r²SCAN+SOC predicts that p-type transport in Pd3Bi2S2 (I2_13) (remark: The undoped crystal's own electrons and holes change the coefficient by 10 μV/K or more up to 10²¹ per cm³ at 300 K, up to 10²¹ at 600 K and up to 10²¹ at 900 K, and the second set's often at heavier doping and lower temperature too. Those values, of which some even have their sign reversed, hang on the overlap, and on giving electrons and holes the same relaxation time. r2SCAN can close a real gap) has a maximum power factor per unit relaxation time (PF/τ) at 300 K of 0.0029 ×10¹⁰ W/(m K² s) and a maximum power factor per unit relaxation time (PF/τ) at 600 K of 0.0059 ×10¹⁰ W/(m K² s). r²SCAN+U gives ErNiNpO6 (P-31c) a total magnetic moment μ_tot excluding 4f electrons of 0.00 μB per formula unit.